Computed values

When tetragonal Pd4CuAg (P4/mmm) is calculated with r²SCAN, the volume per atom is 14.7 Å3/atom.

When tetragonal La2FeCoSi2 (P-4m2) is calculated with r²SCAN, the mean Fe spin magnetic moment including the spin polarization it induces is 0.90 μ_B and the mean Co spin magnetic moment including the spin polarization it induces is 0.61 μ_B.

When tetragonal Na2CoH5 (P4/mmm) is calculated with r²SCAN, the hole effective mass along [001] is 4.7 m₀.

We ran r2SCAN+rVV10 on monoclinic NaLaSn2Se4 (P2/m) and found that its calculated smallest direct gap is 1.17 eV and its calculated fundamental gap including spin–orbit effects is 1.11 eV.

We ran HSE on the (001) orthorhombic SrPb2F6 surface (Immm) (6.2 Å film) and found that its surface energy γ is 0.28 J/m^2.

We ran r²SCAN on orthorhombic Sc3Hf2Zn3 (Immm) and found that its EFG V_zz (Hf) is -16.1 ×10²¹ V/m², its (V_xx − V_yy)/V_zz at the Hf site is 0.94, its modulus of the hafnium nuclear quadrupole coupling e²Qq/h is 1314 MHz and its Hf NQR frequency ν_NQR (highest line) is 255 MHz.

When a Ge dopant on a B site (GeB) in triclinic Pb6B10O21 (P-1) (site 2i at 0.44 0.57 0.8) is calculated with r2SCAN with HSE06 band edges, the trap level E_t − E_v (-1/+1) is 2.37 eV, the trap depth E_c − E_t (-1/+1) is 1.99 eV, the trap level E_t − E_v (-2/-1) is 4.12 eV, the trap depth E_c − E_t (-2/-1) is 0.24 eV, the trap level E_t − E_v (-3/-2) is 4.33 eV and the trap depth E_c − E_t (-3/-2) is 0.03 eV.

When LaFe2C2 (I4/mmm) is calculated with r²SCAN, the volume per atom is 12.3 Å3/atom.

We ran SevenNet-0 (machine-learned potential) on triclinic Tl2SiSe3 (P-1) (-1.6% biaxial strain in the (001) plane) (remark: without LO-TO splitting) and found that its highest Γ-point phonon frequency is 394 cm^-1.

We ran HSE06+D3 on monoclinic CdIn2Te2Se2 (C2) and found that its calculated smallest direct gap is 1.58 eV, its calculated fundamental gap including spin–orbit effects is 1.41 eV, its density ρ is 5.85 g cm⁻³ and its energy relative to competing phases is 11 meV atom⁻¹.

We ran r²SCAN on orthorhombic Nb2RhZn (Pmmm) and found that its 44 component of the elastic stiffness tensor in Voigt notation is 116 GPa, its 55 component of the elastic stiffness tensor in Voigt notation is 18.1 GPa and its 66 component of the elastic stiffness tensor in Voigt notation is 129 GPa.

We ran r2SCAN shifted to the HSE06 gap on orthorhombic MgP8N14 (Cmcm) and found that its photon energy at which the direct absorption coefficient reaches 1 μm⁻¹ is 6.06 eV, its calculated absorption onset relative to the band gap is 0.76 eV, its photon energy at which the direct absorption coefficient reaches 10 μm⁻¹ is 6.49 eV, its coefficient of direct absorption for 589 nm light is 0.00 per μm and its ideal solar cell efficiency for a 0.5 μm thick absorber with direct absorption only is 0.0 %.

When a N dopant on an O site (NO) in tetragonal LaBiCu2O2Se2 (P4mm) is calculated with HSE, the trap level E_t − E_v (-1/0) is 0.01 eV and the trap depth E_c − E_t (-1/0) is 1.00 eV.

We ran GGA-PBEsol on tetragonal TaRu2Co (P4/mmm) and found that its elastic constant C13 is 241.9 GPa, its elastic constant C33 is 405.8 GPa, its elastic constant C44 is 194.5 GPa, its free-carrier plasma energy averaged over all directions is 6.569 eV, its Drude ħω_p (ab-plane component) is 6.588 eV and its c-axis Drude plasma frequency is 6.531 eV.

When Na3SbTe3 (P213) is calculated with r2SCAN+rVV10, the mean Na Bader volume is 10.5 Å3, the mean Sb Bader volume is 31.0 Å3 and the mean Te Bader volume is 51.3 Å3.

We ran HSE on the Sb-vacancy pair (SbSn–VSn) in rutile SnO2 (P42/mnm) (remark: the host may rearrange around Sb_Sn–v_Sn(0); Sb_Sn–v_Sn can rearrange into a lower defect) and found that its metastable trap level E_t − E_v (-1/0) is 2.20 eV and its metastable trap depth E_c − E_t (-1/0) is 0.65 eV.

When orthorhombic La5Pt2Al3 (Cmcm) is calculated with r²SCAN, the g(E_F) is 0.80 per eV per atom.

When Tl2SrTe2 (R-3m) is calculated with r2SCAN+rVV10, the Tl 6s orbital occupancy per atom is 1.7, the occupied Tl 6s band center relative to the valence band maximum is -5.49 eV, the Tl 6p orbital occupancy per atom is 1.3, the Te 5s orbital occupancy per atom is 1.8, the occupied Te 5s band center relative to the valence band maximum is -10.77 eV and the Te 5p orbital occupancy per atom is 4.8.

We ran HSE on the (10-14) rhombohedral MgPdO3 surface (R3c) (a half-occupied layer of O termination above O and Pd, from the bulk band edges) and found that its E_vac − E_VBM is 8.12 eV.

We ran HSE on the (001) monoclinic C12H8CoN2O6 surface (C2/c) (C termination above HN, from the bulk band edges) and found that its E_vac − E_VBM is 6.38 eV.

We ran r2SCAN+rVV10 on Ba3InN (C2/m) and found that its G is 8.1 GPa, its Young's modulus of elasticity is 21.5 GPa, its Poisson's ratio is 0.33, its density ρ is 5.10 g cm⁻³, its inverse volume compressibility is 20.8 GPa and its universal elastic anisotropy (A_U) is 4.5.

We ran rVV10 on triclinic LiHSe (P-1) (on the lattice of InHSe) (remark: without LO-TO splitting) and found that its highest Γ-point phonon frequency is 4323 cm^-1.

We ran GGA-PBEsol on monoclinic ordered Zr0.5Ti0.5Ag4 (C2/m) and found that its volume per atom is 17.0 Å3/atom.

We ran r2SCAN+rVV10 on Rb2CuTaS4 (Fddd) and found that its root-mean-square displacement of rubidium atoms along a at 298 K is 0.161 angstrom, its RMS atomic displacement (Rb, b axis, 298 K) is 0.155 angstrom, its u_rms,∥c(Rb, 298 K) is 0.155 angstrom, its root-mean-square displacement of copper atoms along a at 298 K is 0.099 angstrom, its RMS atomic displacement (Cu, b axis, 298 K) is 0.154 angstrom and its u_rms,∥c(Cu, 298 K) is 0.166 angstrom.